DFT results

Sc₃Te₄ (scandium telluride) (R3m, no. 160) by r²SCAN+rVV10 → unit-cell volume (hexagonal axes) 603.3 Å³, number of formula units Z 3
Bi₂SbAsSeTe₅ (Pm, no. 6) by PBE+D4 → unit-cell volume (Z = 1) 310.0 Å³